First-principles data

chalcopyrite AgGaSe₂ was studied in PET-MAD-S 1.6 (machine-learned potential), where its lowest ω_opt(Γ) (< 0 if imaginary) equals 30.14 cm-1.
BaAg2SiS3Se [P1] was studied in DFT-PBEsol, where its lowest ω_opt(Γ) (< 0 if imaginary) equals 39.72 cm-1.
Within DFT (r2SCAN), ordered ZrSiTe₀.₅Se₀.₅ [P4mm, #99] (+2% (110) biaxial strain, out-of-plane dimension fixed) is found to have a lowest ω_opt(Γ) (< 0 if imaginary) of 77.62 cm-1.
Within DFT (r2SCAN), sinoite (Si₂N₂O) is found to have a lowest ω_opt(Γ) (< 0 if imaginary) of 184.4 cm-1, a direction-averaged lattice contribution to the thermal conductivity at 300 K of 92.35 W/(m K) and a mean κ_lat of the monoisotopic crystal at T = 300 K of 93.97 W/(m K).
Sn₄CdTe₅ [I4, #79] (with the lattice vectors of Sn₄GeTe₅) was studied in DFT-PBEsol, where its lowest ω_opt(Γ) (< 0 if imaginary) equals 14.42 cm-1.
Within PET-OMAD-S (machine-learned potential), Al₆P₂AsSb₃ [P3m1, #156] (under biaxial strain of +3% in the (112̄0) plane) is found to have a lowest ω_opt(Γ) (< 0 if imaginary) of 35.16 cm-1.
Within r2SCAN+D3(BJ), ZrSe3 [P21/m] (-3% biaxial strain in the (001) plane) is found to have a lowest ω_opt(Γ) (< 0 if imaginary) of 41.83 cm-1.
Ga₂BAlN₃As [Pm, #6] was studied in DFT (r2SCAN), where its lowest ω_opt(Γ) (< 0 if imaginary) equals 123.5 cm-1.